Simulation summary

Within HSE06, Ga in place of In at the interface of Au(001) on InP(001) (1.43×10¹⁴ per cm²) (remark: an idealized interface; the same calculation in r2SCAN failed its lab check on Si and Ge) is found to have a segregation energy E_seg from the InP interior of -0.01 eV and a Schottky barrier height change for electrons relative to the clean interface of -0.01 eV.

Within r2SCAN, Sn incorporated on Ge or Si sites at the SiO2/Si0.5Ge0.5(001) heterojunction interface (areal density 1.62 × 10¹⁴ cm⁻²) (remark: an idealized interface; this method failed its lab check) is found to have a segregation energy E_seg from the Si0.5Ge0.5 interior of -0.13 eV and an upward shift of the SiO2 band edges relative to those of Si0.5Ge0.5 caused by the dopant of -0.01 eV.

N_(Ge,Si) at the NiSi0.5Ge0.5(10-1)/Si0.5Ge0.5(111) interface (areal density 1.88 × 10¹⁴ cm⁻²) was studied in r2SCAN (remark: another sort of site lies lower; a nearly equal site gives another shift; an idealized interface; this method failed its lab check), where its segregation energy E_seg from the Si0.5Ge0.5 interior equals -1.77 eV, its segregation energy E_seg from the NiSi0.5Ge0.5 interior equals -2.69 eV, its dopant energy in bulk NiSi0.5Ge0.5 relative to bulk Si0.5Ge0.5 equals 0.93 eV and its Schottky barrier height change for electrons relative to the clean interface equals -0.08 eV.

Zr_Ni at the NiSi0.5Ge0.5(010)/Si0.5Ge0.5(001) interface (areal density 1.62 × 10¹⁴ cm⁻²) was studied in r2SCAN (remark: another sort of site lies lower; a lone dopant may differ; an idealized interface; this method failed its lab check), where its segregation energy E_seg from the NiSi0.5Ge0.5 interior equals -1.39 eV and its Schottky barrier height change for electrons relative to the clean interface equals -0.15 eV.